Simulation summary

r2SCAN run on ordered Cd0.5Zn0.5S (Pmc2_1) finished: Raman shift Δν̃ of the most intense peak = 295 cm-1, area % of the strongest Raman peak = 28, Raman scattering efficiency of the most intense mode = 64 ×10⁻⁹ per cm per sr, total Raman scattering efficiency = 230 ×10⁻⁹ per cm per sr, mean ε_∞ = 5.42
r2SCAN+rVV10 and r2SCAN run on SnPbTe2 (R3m) finished: Raman shift Δν̃ of the most intense peak = 72 cm-1, area % of the strongest Raman peak = 28, Raman scattering efficiency of the most intense mode = 110000 ×10⁻⁹ per cm per sr, total Raman scattering efficiency = 400000 ×10⁻⁹ per cm per sr, mean ε_∞ = 19.91; vs observed: Pb0.50Sn0.50Te (alloy, Fm-3m): electronic permittivity = 39.3 (4.5e+20 carriers per cm³, 300 K, p-type, infrared reflectivity)
r2SCAN run on beta-NaFeO2-type zinc germanium nitride finished: Raman shift Δν̃ of the most intense peak = 612 cm-1, area % of the strongest Raman peak = 77, Raman scattering efficiency of the most intense mode = 410 ×10⁻⁹ per cm per sr, total Raman scattering efficiency = 530 ×10⁻⁹ per cm per sr, mean ε_∞ = 5.52
r2SCAN+rVV10 and r2SCAN run on ZnInAlTe3Se (P1) finished: Raman shift Δν̃ of the most intense peak = 112 cm-1, area % of the strongest Raman peak = 46, Raman scattering efficiency of the most intense mode = 8200 ×10⁻⁹ per cm per sr, total Raman scattering efficiency = 18000 ×10⁻⁹ per cm per sr, mean ε_∞ = 7.76
r2SCAN run on Hf7Sr2O16 (R-3) finished: Raman shift Δν̃ of the most intense peak = 304 cm-1, area % of the strongest Raman peak = 17, Raman scattering efficiency of the most intense mode = 58 ×10⁻⁹ per cm per sr, total Raman scattering efficiency = 330 ×10⁻⁹ per cm per sr, mean ε_∞ = 4.23